Computed values

compound; space group; system; theory; remark; result
LaCd(110) on K3Sb(10-10); -; -; r2SCAN+rVV10; this method failed a lab check: work of separation; ideal work of separation (W_sep) 0.64 J m-2
ordered Hg0.5Zn0.5Te; Pna21; -; r2SCAN+rVV10; -; "E_hull 8 meV/atom; cohesive energy per atom 2.20 eV per atom; crystal density 6.94 g/cc; heat of formation with spin-orbit effects included -0.343 eV per atom"
Ge3Sb4O12; I-43d; hole transport; r2SCAN+SOC; -; "largest ratio of power factor to scattering time at 300 K 8.3 ×10¹⁰ W/(m K² s); largest ratio of power factor to scattering time at 600 K 8.4 ×10¹⁰ W/(m K² s); largest ratio of power factor to scattering time at 900 K 8.3 ×10¹⁰ W/(m K² s)"
sudovikovite (PtSe2); -; evaluated at temperature T = 600 K; r2SCAN+rVV10; -; "median free path ℓ of the phonons that carry heat 40 nm; median velocity of the phonons responsible for heat conduction 2.4 km s⁻¹; κ-weighted median phonon relaxation time 13 ps"